Calculated properties

In experiments on Ag2ZnGeS4 (phase not stated), the formation enthalpy is -449.2 kJ/mol (298.15 K, from equilibrium with GeS, GeS2 and ZnS, extrapolated from about 500 K, EMF of galvanic cells). GGA-PBEsol predicts that kesterite Ag2ZnGeS4 (space group I-4) has a formation enthalpy of -0.4 eV per atom. HSE06 hybrid DFT predicts that rhombohedral Ti3Co4Cu (space group #166) has a formation enthalpy of -0.1 eV per atom.